First-principles data

BaMnSn in P4/nmm / rev-vdW-DF2 (remark: doubtful: it includes the strain energy of another functional's geometry) / E_f -0.2 eV atom⁻¹
NdAuIn in P-62m / r2SCAN / indium electric field gradient (V_zz) -4.94 ×10²¹ V/m² / EFG asymmetry (In) 0.70 / magnitude of e²qQ/h at the In site 92.2 MHz / highest ν_NQR(In) 14.7 MHz
Au4Al in P213, neutral gold monovacancy, Au-rich growth, Wyckoff site 12b at x = 0.03, y = 0.86, z = 0.7 / r2SCAN / formation energy before relaxation 0.59 eV
CuAgZnBr4 in P222 / BLYP+U / volume per atom 32 Å3/atom
GaCrIrO6 in P42nm / r²SCAN+U / magnetization M 0.0 Bohr magnetons per atom
SrBiO2Cl in Cmcm, holes / HSE06 with spin–orbit coupling / maximum S²σ/τ at 300 K 13 ×10¹⁰ W/(m K² s) / maximum S²σ/τ at 600 K 22 ×10¹⁰ W/(m K² s) / maximum S²σ/τ at 900 K 29 ×10¹⁰ W/(m K² s)
La3GeSb in Cmcm / r²SCAN+rVV10 / C11 93.2 GPa / C12 34.4 GPa / C13 28.5 GPa / C22 53.1 GPa / C23 32.7 GPa / C33 116 GPa
Cd3PI2Br in Pm / r²SCAN+rVV10 / E_hull 32 meV atom⁻¹ / atomization energy per atom 2.26 eV atom⁻¹ / D_calc 4.89 g/cc / energy of formation including the spin-orbit interaction -0.548 eV atom⁻¹
HfRhZnAl in F-43m / r2SCAN / mean Bader charge on hafnium atoms 1.52 e / mean Bader charge on rhodium atoms -2.27 e / mean Bader charge on zinc atoms -0.51 e / mean Bader charge on aluminum atoms 1.27 e
olivine-type Mg2GeSe4 / r²SCAN+rVV10 / E_f -1.0 eV atom⁻¹
ZnSc2S4 in Fd-3m / r2SCAN / Debye-averaged speed of sound 3.76 km/s / maximum speed of sound in any direction 6.61 km/s / min. single-crystal sound speed (all directions) 2.92 km/s / polycrystalline specific acoustic impedance ρv_L 20.7 MRayl / minimum lattice thermal conductivity at 300 K (Cahill model) 0.85 W/(m·K)
VCr2AlB4 in Pmmm / SevenNet-l3i5 (machine-learned potential) / bulk modulus K 247 GPa